Computed values

We ran AMSET, without screening, in r2SCAN with spin-orbit coupling on Ba$_3$BiN in #194 (temperature: 600, carriers: holes, doping: 19) and found that its AMSET hole drift mobility at T = 600 K is 27 cm² V⁻¹ s⁻¹, its Seebeck coefficient calculated with AMSET at 600 K and a hole concentration of 10¹⁹ cm⁻³ is 277 μV/K and its AMSET power factor S²σ at optimal hole doping at 600 K is 4.6 μW/(cm K²).
When CaBi$_2$Te$_4$ in #166 is calculated with AMSET without the carriers' screening of phonons (r2SCAN's bands fitted to HSE06's, with spin-orbit coupling), the AMSET hole drift mobility at T = 600 K is 29 cm² V⁻¹ s⁻¹, the AMSET power factor S²σ at optimal hole doping at 600 K is 3.2 μW/(cm K²), the Seebeck coefficient calculated with AMSET at 600 K and a hole concentration of 10¹⁹ cm⁻³ is 80 μV/K, the ZT_max (p-type, T = 600 K, κ$_{ph}$ assumed) is 0.15, the hole drift mobility along the second-best axis at T = 600 K from AMSET is 41 cm² V⁻¹ s⁻¹ and the hole POP scattering rate at 600 K (undoped crystal) is 158.0 per ps.
We ran AMSET without the carriers' screening of phonons (r2SCAN's bands fitted to HSE06's, with spin-orbit coupling) on Cu$_2$ZnSiS$_4$ in #31 and found that its AMSET hole drift mobility at T = 600 K is 11 cm² V⁻¹ s⁻¹, its AMSET power factor S²σ at optimal hole doping at 600 K is 8.7 μW/(cm K²), its Seebeck coefficient calculated with AMSET at 600 K and a hole concentration of 10¹⁹ cm⁻³ is 420 μV/K, its ZT_max (p-type, T = 600 K, κ$_{ph}$ assumed) is 0.33, its hole drift mobility along the second-best axis at T = 600 K from AMSET is 7 cm² V⁻¹ s⁻¹ and its hole POP scattering rate at 600 K (undoped crystal) is 130.2 per ps.
When Cu$_2$InGaS$_4$ in #82 is calculated with AMSET without the carriers' screening of phonons (r2SCAN's bands fitted to HSE06's, with spin-orbit coupling), the AMSET hole drift mobility at T = 600 K is 15 cm² V⁻¹ s⁻¹, the AMSET power factor S²σ at optimal hole doping at 600 K is 27.6 μW/(cm K²), the Seebeck coefficient calculated with AMSET at 600 K and a hole concentration of 10¹⁹ cm⁻³ is 508 μV/K, the ZT_max (p-type, T = 600 K, κ$_{ph}$ assumed) is 0.97, the hole drift mobility along the second-best axis at T = 600 K from AMSET is 15 cm² V⁻¹ s⁻¹ and the hole POP scattering rate at 600 K (undoped crystal) is 115.5 per ps.